## As2 Cu1 Zr2 (P6₃/mmc, hexagonal)
DFT-r2SCAN results
unit cell volume (10 atoms): 179.8 Å³
volume per atom: 17.98 Å³

## Si1 V3 (I4̄2m, tetragonal)
DFT-PBEsol results
cell volume (32 atoms): 415.1 Å³